Simulation summary

Within GGA-PBEsol, Co2SiWO7 in Cm, #8 is found to have a conventional cell volume (22 atoms) of 262.5 Å³.